Computed values

Task: estimate the DFT-r2SCAN result for CaFeCuAs<sub>2</sub> (#119).
Answer: magnetic moment 0.00 μB per formula unit

Q: What does DFT-PBEsol give for fcc ErH2 (remark: other calculations of this phase find no net moment)?
A: The magnetic moment is 2.45 μB per formula unit.

Task: estimate the r2SCAN+rVV10 result for Cs<sub>2</sub>ZrCl<sub>4</sub>F<sub>2</sub> (#12).
Answer: magnetic moment 0.00 μB per formula unit

Q: What does r2SCAN+rVV10 give for AgTa2F12 (P-1) (remark: the magnetic order is undecided)?
A: The magnetic moment is 1.00 μB per formula unit.

Q: What does PBE0 give for Lu<sub>3</sub>TaO<sub>7</sub> (#20)?
A: The magnetic moment is 0.00 μB per formula unit.

Q: What does DFT-PBE give for La<sub>5</sub>OsAl<sub>3</sub> (#193)?
A: The magnetic moment is 0.5 μB per formula unit.

Q: What does r2SCAN+rVV10 give for Cs<sub>2</sub>KRhF<sub>6</sub> (#225)?
A: The magnetic moment is 0.00 μB per formula unit.

Q: What does DFT-PBEsol give for VPt<sub>2</sub>Si<sub>3</sub> (#115) (remark: another spin order may be lower)?
A: The magnetic moment is 0.75 μB per formula unit.

Task: estimate the DFT-PBEsol result for Eu<sub>2</sub>GaAl<sub>3</sub> (#166) (remark: other calculations of this phase find no net moment).
Answer: magnetic moment 13.90 μB per formula unit

Q: What does DFT-r2SCAN give for GdCo2B2C (I4/mmm)?
A: The magnetic moment is 0.00 μB per formula unit.

Q: What does r2SCAN+rVV10 give for Cs2CdTe2 (Ibam)?
A: The magnetic moment is 0.00 μB per formula unit.

Task: estimate the DFT-PBE result for LiGd2ZnIn2 (P-6m2) (remark: another spin order may be lower).
Answer: magnetic moment 15.12 μB per formula unit

Q: What does DFT-PBE give for LaMgCu<sub>2</sub> (#194)?
A: The magnetic moment is 0.00 μB per formula unit.

Task: estimate the r2SCAN+D4 result for Nb3Br8 (P3m1).
Answer: magnetic moment 0.00 μB per formula unit

Task: estimate the PBE+U result for FeWO<sub>3</sub>F<sub>2</sub> (#63).
Answer: magnetic moment 0.00 μB per formula unit

Task: estimate the DFT-HSE06 result for LuZn<sub>3</sub>N<sub>3</sub> (#194).
Answer: magnetic moment 0.00 μB per formula unit

Task: estimate the DFT-r2SCAN result for CuMgGe<sub>3</sub>N<sub>5</sub> (#5).
Answer: magnetic moment 0.00 μB per formula unit

Q: What does r2SCAN+U+rVV10 give for CsTi(C<sub>2</sub>O<sub>4</sub>)<sub>2</sub>·5H<sub>2</sub>O (#11)?
A: The magnetic moment is 1.00 μB per formula unit.

Q: What does DFT-r2SCAN give for SrBiNbO<sub>5</sub> (#2)?
A: The magnetic moment is 0.00 μB per formula unit.

Task: estimate the DFT-r2SCAN result for CoPS (P213).
Answer: magnetic moment 0.00 μB per formula unit

Q: What does DFT-r2SCAN give for Li<sub>5</sub>Rh<sub>2</sub>AlSi<sub>2</sub> (#160)?
A: The magnetic moment is 0.00 μB per formula unit.

Task: estimate the r2SCAN+U result for Fe<sub>2</sub>F<sub>5</sub>·2H<sub>2</sub>O (#15).
Answer: magnetic moment 0.00 μB per formula unit

Q: What does r2SCAN-L give for Rh<sub>7</sub>Co (#139)?
A: The magnetic moment is 0.00 μB per formula unit.

Q: What does DFT-r2SCAN give for LiMnInF<sub>6</sub> (#150) (remark: another spin order may be lower)?
A: The magnetic moment is 5.00 μB per formula unit.

Q: What does DFT-HSE06 give for Mn<sub>2</sub>SnSeS<sub>3</sub> (#38)?
A: The magnetic moment is 0.00 μB per formula unit.

Q: What does r2SCAN+U give for Cu2Ni2O5 (P2/m)?
A: The magnetic moment is 0.00 μB per formula unit.

Task: estimate the r2SCAN+rVV10 result for Bi<sub>2</sub>MnO<sub>6</sub> (#162).
Answer: magnetic moment 0.00 μB per formula unit

Q: What does DFT-PBE give for KPtF<sub>6</sub> (#148)?
A: The magnetic moment is 1.00 μB per formula unit.

Q: What does DFT-r2SCAN give for CoAg3Cu4 (P2/m) (remark: another spin order may be lower)?
A: The magnetic moment is 1.89 μB per formula unit.

Q: What does HISS give for GdCoPbSi<sub>2</sub> (#40) (remark: another spin order may be lower)?
A: The magnetic moment is 6.99 μB per formula unit.

Task: estimate the DFT-r2SCAN result for Fe<sub>4</sub>Ni<sub>5</sub>Pt (#12).
Answer: magnetic moment 15.89 μB per formula unit

Q: What does LAK give for WCrO4 (Cmmm)?
A: The magnetic moment is 0.00 μB per formula unit.